r²SCAN gives Y3Ir2AuZn3 in P-62m, #189 a DOS at E_F of 0.50 per eV per atom.